Compound  Symmetry  Method  Result
LiYS2  I41/amd  mBEEF  cell volume V (Z = 4) 329.6 Å³
Al2Co  P-3m1  r2SCAN meta-GGA  cell volume V 40.18 Å³; number of formula units Z 1
Cd3MgSe4  P-43m  r2SCAN meta-GGA  cell volume V 225.5 Å³; number of atoms in the cell 8
ZrSi3O8  P2/m  rigid-ion Morse (force field)  cell volume V 113.0 Å³; number of atoms in the cell 12; volume per atom 9.416 Å³
In2SeS  P3m1  PBE+D3(BJ)  cell volume V 221.6 Å³; number of formula units Z 2
ScCuAl  Imma  r2SCAN meta-GGA  cell volume V 194.2 Å³; number of atoms in the cell 12
CuAg8As7Se16  P-1  r²SCANh  cell volume V (32 atoms) 721.3 Å³
α-Mn2O3  Ia-3  DFT-LDA  cell volume V (Z = 16) 779.0 Å³
Ti3FeAl4  P4/mmm  DFT (PBEsol)  cell volume V 117.6 Å³; number of atoms in the cell 8
Nb6V  C2/m  r²SCAN+rVV10  cell volume V 241.4 Å³; number of atoms in the cell 14
SnBaS2  P21/c  r2SCAN meta-GGA  cell volume V (16 atoms) 474.6 Å³; volume per atom 29.66 Å³
Sr2Ca2Bi2S  I4/mmm  DFT (PBEsol)  cell volume V (14 atoms) 460.5 Å³
Sc2TlIO8  Cmmm  r2SCAN meta-GGA  cell volume V 297.6 Å³; number of atoms in the cell 24
ZrTiO4  I-4m2  PET-OMat-S (machine-learned potential)  cell volume V 157.7 Å³; number of formula units Z 2
CoC6O2N6H8  C2/m  r²SCAN+rVV10  cell volume V (46 atoms) 476.6 Å³
Bi2CaLi2Na2  R-3m  vdW-DF-C09  cell volume V (hexagonal axes) 549.9 Å³; number of formula units Z 3
WMoS2Se2  P-6m2  PBE+D3(BJ)  cell volume V 111.1 Å³; number of formula units Z 1
Al2GaZn9  P4/mmm  r2SCAN meta-GGA  cell volume V 179.0 Å³; number of atoms in the cell 12; volume per atom 14.92 Å³
Pb3AgLa5  P63/mcm  r2SCAN meta-GGA  cell volume V 586.6 Å³; number of formula units Z 2
BeYSiN3  Cc  r2SCAN meta-GGA  cell volume V (24 atoms) 273.4 Å³
Al2GaInN4  Pm  r2SCAN meta-GGA  cell volume V (8 atoms) 94.36 Å³
TiCd  P4/nmm  MACE-MPA-0 (machine-learned potential)  cell volume V 76.98 Å³; number of formula units Z 2
C40 NbSi2  -  DFT (PBEsol)  cell volume V (Z = 3) 129.4 Å³; volume per atom 14.37 Å³
CdHgSeTe  P3m1  DFT-LDA  cell volume V 119.5 Å³; number of formula units Z 1; volume per atom 29.88 Å³